MgS (R3m), (01-12) surface, ending in half a plane of Mg over S, Mg, S and Mg, from the bulk band edges
functional: r2SCAN meta-GGA
surface ionization energy: 7.33 eV

Hf3TiC4 (Pm-3m)
functional: PBEsol+DMFT
largest lasting moment of a d shell in the paramagnet: 0.023 μB
largest instantaneous moment of a d shell: 1.478 μB
mass enhancement of the quasiparticles: 1.014

Pt2CuAl (Pmmm), Li substituting for Cu, 1 in 8
functional: DFT (PBEsol)
density of states within about 0.4 eV of the Fermi level: 0.249 states/eV per atom

V3Rh2Ir (Cmmm)
functional: r2SCAN meta-GGA
elastic constant (C44): 130 GPa
elastic constant (C55): 132 GPa
elastic constant (C66): 182 GPa